DFT results

| crystal | symmetry | theory | result |
|---|---|---|---|
| Ti₃SnO₈ | C222, no. 21 | LDA | volume of the conventional unit cell 282.2 Å³; number of atoms in the cell 24; volume per atom 11.76 Å³ |
| Cs2AgYCl6 | Fm-3m | GGA-PBEsol | volume of the conventional unit cell (40 atoms) 1180 Å³ |
| Al₂Si₂O₇ | C2/m, no. 12 | SevenNet-0 (machine-learned potential) | volume of the conventional unit cell (Z = 2) 221.6 Å³ |
| RuCuAl | P4/nmm, no. 129 | GGA-PBEsol | volume of the conventional unit cell (Z = 2) 76.15 Å³; volume per atom 12.69 Å³ |
| Pb₄SSeTe₂ | Pm, no. 6 | rVV10 | volume of the conventional unit cell 266.1 Å³; number of formula units Z 1 |
| Pb₂ScNbO₆ | Amm2, no. 38 | GGA-PBEsol | volume of the conventional unit cell (20 atoms) 273.1 Å³ |
| Ni₄SiGe₃ | Pm, no. 6 | r²SCAN | volume of the conventional unit cell 103.5 Å³; number of formula units Z 1; volume per atom 12.93 Å³ |
| CeRhAs | Pnma, no. 62 | r2SCAN+D3 | volume of the conventional unit cell (12 atoms) 237.8 Å³ |
| MgLu₂O₄ | I4/mmm, no. 139 | r²SCAN | volume of the conventional unit cell (14 atoms) 160.8 Å³ |
| Sr₃CoO₆ | C2/m, no. 12 | GGA-PBEsol | volume of the conventional unit cell (20 atoms) 271.4 Å³ |
| Cs₂BiSb | P2₁/c, no. 14 | r²SCAN | volume of the conventional unit cell (16 atoms) 796.3 Å³ |
| double perovskite LiNd₂OsO₆ | - | r²SCAN | volume of the conventional unit cell (Z = 2) 242.6 Å³ |